Simulation summary

At the r2SCAN+U level, NiRhO₄ (P2/m) shows an average Ni Bader charge of 1.52 e, an average Rh Bader charge of 1.85 e and an average O Bader charge of -0.84 e.

According to r2SCAN+rVV10, CsBaTaSe₄ (P2₁/m) has an average Cs Bader charge of 0.82 e, an average Ba Bader charge of 1.47 e, an average Ta Bader charge of 1.79 e and an average Se Bader charge of -1.02 e.